First-principles data

We ran r2SCAN+rVV10 on IrAs3(100) with a Ru(10-10) overlayer and found that its shortest nearest-neighbour distance across the interface is 2.36 Å and its interfacial dipole shift is -0.31 eV.
When Er2O2Se(01-11) with a NiB(110) overlayer is calculated with r2SCAN+rVV10, the shortest nearest-neighbour distance across the interface is 2.03 Å and the interfacial dipole shift is 0.92 eV.